DFT results

Ag2Ga5Al5 (C2/m) | DFT (r2SCAN) | electrons per atom (filled shells, Ag 4d): 9.7 | band centre from the Fermi level (filled shells, Ag 4d): -5.87 eV | electrons per atom (filled shells, Ga 4s): 1.2 | band centre from the Fermi level (filled shells, Ga 4s): -5.54 eV | electrons per atom (filled shells, Ga 4p): 2.0 | band centre from the Fermi level (filled shells, Ga 4p): -4.11 eV
Mn2TaAl (Fm-3m) | DFT (r2SCAN) | electrons per atom (filled shells, Mn 3d): 5.8 | band centre from the Fermi level (filled shells, Mn 3d): -2.48 eV | electrons per atom (filled shells, Ta 5d): 4.2 | band centre from the Fermi level (filled shells, Ta 5d): -2.47 eV | electrons per atom (filled shells, Al 3p): 2.7 | band centre from the Fermi level (filled shells, Al 3p): -3.26 eV
Ba2GaSn2 (C2/m) | DFT (r2SCAN) | electrons per atom (filled shells, Sn 5s): 1.6 | band centre from the Fermi level (filled shells, Sn 5s): -7.06 eV | electrons per atom (filled shells, Sn 5p): 3.4 | band centre from the Fermi level (filled shells, Sn 5p): -1.95 eV
BiCdVO5 (Pna21) | DFT (r2SCAN) | electrons per atom (filled shells, V 3d): 2.9 | band centre from the valence band top (filled shells, V 3d): -3.34 eV | electrons per atom (filled shells, O 2p): 4.9 | band centre from the valence band top (filled shells, O 2p): -2.38 eV
Y3AuS6 (P-1) | DFT (r2SCAN) | electrons per atom (filled shells, Y 4d): 1.7 | electrons per atom (filled shells, Au 5d): 9.1 | band centre from the valence band top (filled shells, Au 5d): -4.48 eV | electrons per atom (filled shells, S 3p): 4.7 | band centre from the valence band top (filled shells, S 3p): -2.06 eV
Pt2AuTe3 (P-3m1) | DFT (r2SCAN) | electrons per atom (filled shells, Te 5p): 4.1 | band centre from the Fermi level (filled shells, Te 5p): -3.41 eV
Hf3Cu6Ga5 (Immm) | DFT (r2SCAN) | electrons per atom (filled shells, Ga 4p): 2.7 | band centre from the Fermi level (filled shells, Ga 4p): -3.35 eV
Sr7Y6SeF30 (R-3) | DFT (r2SCAN) | electrons per atom (filled shells, Y 4d): 1.0 | band centre from the valence band top (filled shells, Y 4d): -4.79 eV | electrons per atom (filled shells, Se 4p): 4.8 | band centre from the valence band top (filled shells, Se 4p): -0.13 eV | electrons per atom (filled shells, F 2p): 5.7 | band centre from the valence band top (filled shells, F 2p): -4.17 eV
Rb2SnBi (Pbcm) | r²SCAN+rVV10 | electrons per atom (filled shells, Bi 6s): 1.8 | band centre from the Fermi level (filled shells, Bi 6s): -10.99 eV | electrons per atom (filled shells, Bi 6p): 4.0 | band centre from the Fermi level (filled shells, Bi 6p): -2.19 eV
C15H12S8 (P2_1/c) | r²SCAN+rVV10 | electrons per atom (filled shells, C 2p): 3.2 | electrons per atom (filled shells, H 1s): 0.6 | band centre from the valence band top (filled shells, H 1s): -5.75 eV | electrons per atom (filled shells, S 3p): 4.0 | band centre from the valence band top (filled shells, S 3p): -4.29 eV
RbBaGaF6 (P-31c) | DFT (r2SCAN) | electrons per atom (filled shells, Rb 4p): 6.0 | band centre from the valence band top (filled shells, Rb 4p): -6.79 eV | electrons per atom (filled shells, Ba 5p): 5.9 | band centre from the valence band top (filled shells, Ba 5p): -8.90 eV | electrons per atom (filled shells, Ga 4s): 0.4 | band centre from the valence band top (filled shells, Ga 4s): -4.33 eV
Cs4Au2HI (Cmcm) | r²SCAN+rVV10 | electrons per atom (filled shells, Cs 5p): 6.0 | band centre from the valence band top (filled shells, Cs 5p): -8.52 eV | electrons per atom (filled shells, Au 5d): 9.9 | band centre from the valence band top (filled shells, Au 5d): -2.18 eV | electrons per atom (filled shells, H 1s): 1.6 | band centre from the valence band top (filled shells, H 1s): -0.25 eV
K5Ce2(SO4)6·H2O (Cc) | r²SCAN+U | electrons per atom (filled shells, K 3p): 6.0 | band centre from the Fermi level (filled shells, K 3p): -11.77 eV | electrons per atom (filled shells, Ce 5d): 1.2 | band centre from the Fermi level (filled shells, Ce 5d): -5.23 eV | electrons per atom (filled shells, Ce 4f): 0.8
Na2MgPuS4 (P2/m) | DFT (r2SCAN) | electrons per atom (filled shells, Pu 6d): 2.4 | electrons per atom (filled shells, Pu 5f): 5.1 | band centre from the valence band top (filled shells, Pu 5f): -1.15 eV | electrons per atom (filled shells, S 3p): 4.9 | band centre from the valence band top (filled shells, S 3p): -1.83 eV
ScPtGaSi (Cmc2_1) | DFT (r2SCAN) | electrons per atom (filled shells, Sc 3d): 1.9 | band centre from the Fermi level (filled shells, Sc 3d): -2.78 eV | electrons per atom (filled shells, Pt 5d): 8.9 | band centre from the Fermi level (filled shells, Pt 5d): -4.89 eV | electrons per atom (filled shells, Ga 4s): 1.1 | band centre from the Fermi level (filled shells, Ga 4s): -7.86 eV
Na5USe5 (C2/m) | r²SCAN+rVV10 | electrons per atom (filled shells, U 6d): 2.6 | electrons per atom (filled shells, U 5f): 2.9 | band centre from the valence band top (filled shells, U 5f): -0.59 eV | electrons per atom (filled shells, Se 4p): 4.8 | band centre from the valence band top (filled shells, Se 4p): -1.35 eV
LaScPt2Ga2 (P-3m1) | DFT (r2SCAN) | electrons per atom (filled shells, La 5d): 2.0 | band centre from the Fermi level (filled shells, La 5d): -2.48 eV | electrons per atom (filled shells, La 4f): 0.2 | band centre from the Fermi level (filled shells, La 4f): -1.69 eV | electrons per atom (filled shells, Sc 3d): 1.8 | band centre from the Fermi level (filled shells, Sc 3d): -2.43 eV
CuCmOTe (P4/nmm) | DFT (r2SCAN) | electrons per atom (filled shells, Cu 3d): 9.8 | band centre from the valence band top (filled shells, Cu 3d): -2.53 eV | electrons per atom (filled shells, Cm 6d): 1.4 | band centre from the valence band top (filled shells, Cm 6d): -4.63 eV | electrons per atom (filled shells, Cm 5f): 7.1 | band centre from the valence band top (filled shells, Cm 5f): -3.14 eV
Ba2RhPt3In4 (P-4m2) | DFT (r2SCAN) | electrons per atom (filled shells, In 5s): 1.3 | band centre from the Fermi level (filled shells, In 5s): -5.69 eV | electrons per atom (filled shells, In 5p): 2.1 | band centre from the Fermi level (filled shells, In 5p): -2.94 eV
La3Mg2Pd4 (C2/m) | DFT (r2SCAN) | electrons per atom (filled shells, La 5d): 2.2 | band centre from the Fermi level (filled shells, La 5d): -2.24 eV | electrons per atom (filled shells, La 4f): 0.2 | band centre from the Fermi level (filled shells, La 4f): -2.19 eV | electrons per atom (filled shells, Pd 4d): 9.4 | band centre from the Fermi level (filled shells, Pd 4d): -3.31 eV
CuAu4ZnAl2 (R-3m) | DFT (r2SCAN) | electrons per atom (filled shells, Cu 3d): 9.8 | band centre from the Fermi level (filled shells, Cu 3d): -2.89 eV | electrons per atom (filled shells, Au 5d): 9.7 | band centre from the Fermi level (filled shells, Au 5d): -5.65 eV | electrons per atom (filled shells, Zn 3d): 10 | band centre from the Fermi level (filled shells, Zn 3d): -8.21 eV
TiTa2Nb6 (C2/m) | DFT (r2SCAN) | electrons per atom (filled shells, Ti 3d): 2.7 | band centre from the Fermi level (filled shells, Ti 3d): -1.25 eV | electrons per atom (filled shells, Ta 5d): 3.9 | band centre from the Fermi level (filled shells, Ta 5d): -1.70 eV | electrons per atom (filled shells, Nb 4d): 4.3 | band centre from the Fermi level (filled shells, Nb 4d): -1.66 eV
Na2CeSn3Se6 (C2/m) | r²SCAN+rVV10 | electrons per atom (filled shells, Ce 5d): 2.1 | electrons per atom (filled shells, Ce 4f): 1.1 | band centre from the valence band top (filled shells, Ce 4f): -0.97 eV | electrons per atom (filled shells, Sn 5s): 1.9 | band centre from the valence band top (filled shells, Sn 5s): -5.55 eV | electrons per atom (filled shells, Sn 5p): 1.7
Cs4Pa3USe12 (Im-3m) | r²SCAN+rVV10 | electrons per atom (filled shells, U 5f): 2.9 | band centre from the valence band top (filled shells, U 5f): -1.18 eV | electrons per atom (filled shells, Se 4p): 4.4 | band centre from the valence band top (filled shells, Se 4p): -2.04 eV